{"formula": "VCoB", "sg": "Pmma, No. 51", "xc": "r2SCAN", "E above hull [meV per atom]": 57, "cohesive energy [eV per atom]": 5.75, "N(EF) [per eV per atom]": 0.41, "bare electronic specific heat coefficient γ [mJ/(mol K²)]": 2.88, "mass per unit volume [g/cm^3]": 7.07}
{"formula": "CrMn3P4", "sg": "Pm, No. 6", "xc": "PBEsol+DMFT", "electronic specific-heat coefficient γ [mJ/(mol K²)]": 45.400}
{"formula": "Mg4SnGe", "sg": "R-3m, No. 166", "xc": "r2SCAN", "phonon entropy at 50 K [J/(mol K)]": 16.2, "phonon entropy at 100 K [J/(mol K)]": 58.2, "phonon entropy at 200 K [J/(mol K)]": 135.6, "phonon entropy at 298 K [J/(mol K)]": 189.0, "phonon entropy at 600 K [J/(mol K)]": 289.8, "phonon entropy at 1000 K [J/(mol K)]": 365.4}
{"formula": "half-Heusler LiInGe", "xc": "r2SCAN", "E above hull [meV per atom]": 0.0, "cohesive energy [eV per atom]": 2.95, "N(EF) [per eV per atom]": 0.001, "bare electronic specific heat coefficient γ [mJ/(mol K²)]": 0.006, "mass per unit volume [g/cm^3]": 5.12}
{"formula": "NbPtSi2", "sg": "P4/nmm, No. 129", "xc": "PBEsol+DMFT", "electronic specific-heat coefficient γ [mJ/(mol K²)]": 5.264}
{"formula": "VCrSe2", "sg": "P-4m2, No. 115", "xc": "PBEsol+DMFT", "electronic specific-heat coefficient γ [mJ/(mol K²)]": 2.304}
{"formula": "CuIn5Se8", "sg": "F-43m, No. 216", "xc": "r2SCAN+rVV10", "E above hull [meV per atom]": 0.0, "cohesive energy [eV per atom]": 3.42, "N(EF) [per eV per atom]": 0.017, "bare electronic specific heat coefficient γ [mJ/(mol K²)]": 0.6, "mass per unit volume [g/cm^3]": 5.99}
{"formula": "Mg6AuAl2", "sg": "P-62m", "xc": "r2SCAN", "E above hull [meV per atom]": 34, "cohesive energy [eV per atom]": 2.49, "N(EF) [per eV per atom]": 0.38, "bare electronic specific heat coefficient γ [mJ/(mol K²)]": 8.10, "mass per unit volume [g/cm^3]": 3.67, "formation energy per atom including spin-orbit coupling [eV per atom]": -0.175}